Simulation summary

At the r²SCANh level, Fe3Si (Fm-3m) shows a unit-cell volume (Z = 4) of 180.5 Å³ and a volume per atom of 11.28 Å³.